{"formula": "InGa₃Sb₃As", "sg": "Pmm2", "case": "under uniaxial strain of +0.75% in the [100] direction", "xc": "r2SCAN", "volume [Å³/atom]": 28.8}
{"formula": "Pt₂CuB₂", "sg": "I4/mmm", "xc": "r2SCAN", "volume [Å³/atom]": 11.5}